Calculated properties

| crystal | space group | method | Reuss bulk modulus at 300 K by a learned potential [GPa] |
|---|---|---|---|
| NbCoO4 | C2/m | PET-OMAD, Reuss's bound at 300 K (on a structure that the potential relaxed and DFT didn't) | 184 |
| AlMoNb2 | Fm-3m | PET-OMAD, Reuss's bound at 300 K (on a structure that the potential relaxed and DFT didn't) | 165 |